r2SCAN+U predicts that MgMnV5O12 (P1) has a μ_0M_s of 0.50 T.
r²SCAN predicts that Ca2TaWN5 (Cmc21) (at 300 K) has a cubic anharmonic force as a percentage of the harmonic force at classical thermal displacements of 15, a percent 4-phonon contribution to τ⁻¹ of heat-carrying phonons of 6 and a tunnelling contribution as a percentage of thermal conductivity of 9.
GGA-PBEsol gives a (11-20) slab of trigonal GePbC (No. 164) (5.8 Å thick) a γ<sub>surf</sub> of 0.84 J m-2.
SevenNet-l3i5 (machine-learned potential) gives hexagonal GaCu<sub>2</sub>Ti (No. 194) a polycrystalline shear modulus in the Voigt-Reuss-Hill approximation of 31.77 GPa, a Young's modulus (Voigt–Reuss–Hill average) of 88.04 GPa, an elastic tensor component C<sub>11</sub> of 183.6 GPa, an elastic tensor component C<sub>12</sub> of 136.9 GPa, an elastic tensor component C<sub>13</sub> of 82.90 GPa and an elastic tensor component C<sub>33</sub> of 188.2 GPa.
r²SCAN gives rhombohedral Au<sub>6</sub>MgBa<sub>2</sub>Si (No. 166) an ε<sub>2</sub>^inter(0.5 eV) of 60, an ε<sub>2</sub>^inter(0.75 eV) of 43, an ε<sub>2</sub>^inter(1 eV) of 35, an ε<sub>2</sub>^inter(1.25 eV) of 29, an ε<sub>2</sub>^inter(1.5 eV) of 19 and an ε<sub>2</sub>^inter(2 eV) of 11.
r2SCAN+rVV10 with HSE06 band edges gives 6H SiC(0001)B contacted by Pnma MoGe<sub>2</sub>(001) (remark: this method failed a lab check: a barrier's change between two metals on one substrate) a Schottky barrier to the conduction band of 1.94 eV and a Schottky barrier to the valence band of 0.97 eV.
r2SCAN with HSE06 band edges predicts that V<sub>S</sub> in cubic AuAg<sub>3</sub>SeS (No. 199) (under the most favorable growth conditions for the defect) (remark: further charges may be stable) has an energy of formation for net charge 0 with the electron chemical potential at the VBM of 1.04 eV.
r2SCAN + SOC gives holes in Y2Ti2O7 (C2/m) a S at carrier concentration 1e+18 cm⁻³ and T = 600 K of 763 μV K⁻¹, a S at carrier concentration 1e+19 cm⁻³ and T = 600 K of 565 μV K⁻¹, a S at carrier concentration 1e+20 cm⁻³ and T = 600 K of 370 μV K⁻¹ and a S at carrier concentration 1e+21 cm⁻³ and T = 600 K of 192 μV K⁻¹.
r²SCAN predicts that Rh3PtZn4 (R-3m) has a Drude plasma frequency of 6.15 eV, a root mean square (RMS) electron velocity on the Fermi surface of 7.18 ×10⁵ m/s, a ρ<sub>0</sub> × λ of 10.1 ×10⁻¹⁶ Ω m², an ω<sub>p</sub>,min of 5.93 eV, a maximum Drude plasma frequency of 6.26 eV and a resistivity scaling figure of merit ρλ for the best axis of 9.85 ×10⁻¹⁶ Ω m².
r2SCAN+U predicts that Sr2FeZrO6 (P4/mmm) has a net spin moment of 0.40 μ_B/atom.
r2SCAN+rVV10 gives rhombohedral Mg<sub>8</sub>Ho<sub>3</sub> (No. 166) a mean interband contribution to Im ε between 800 and 2500 nm of 37.9, a ⟨σ<sub>abs</sub>⟩/V over the 700–1350 nm band for a small sphere in H₂O of 5.2 μm² per μm³ and a ⟨σ<sub>abs</sub>⟩/V over the 400–700 nm band for a small sphere in H₂O of 17.5 μm² per μm³.
r2SCAN+U predicts that Mn3Fe2Ge3O12 (Ia-3d) has a net spin moment of 0.25 μ_B/atom.
In the lab, PbS (Fm-3m) shows a shear modulus of 31.9 GPa (galena, single crystal, 298 K), a Young's modulus of 70.2 GPa (rock salt, ultrasonic sound velocity), a Poisson's ratio of 0.28 (300 K, ultrasonic pulse-echo), a C11 of 127 GPa (rock salt, 300 K) and a C12 of 29.8 GPa (cubic). vdW-DF2 gives galena (lead(II) sulfide) (No. 225) a shear modulus (isotropic average) of 27.1 GPa, a Young's modulus of a randomly oriented polycrystal of 68.2 GPa, an effective isotropic Poisson ratio of 0.257, an elastic tensor component C<sub>11</sub> of 107 GPa, an elastic tensor component C<sub>12</sub> of 16.8 GPa and an elastic tensor component C<sub>13</sub> of 16.8 GPa.
HSE gives diffusion of interstitial vanadium in diamond-cubic carbon (1+ charge state) an E<sub>m</sub> (3D) of 2.99 eV.
r²SCAN predicts that monoclinic Al<sub>3</sub>Pd<sub>2</sub>Ca<sub>4</sub> (No. 12) has a C46 of -12.6 GPa.
r²SCAN predicts that Nb4Rh (R-3m) has a Nb-4d N(E<sub>F</sub>) per eV per Nb atom of 0.71 and a Rh-4d N(E<sub>F</sub>) per eV per Rh atom of 0.55.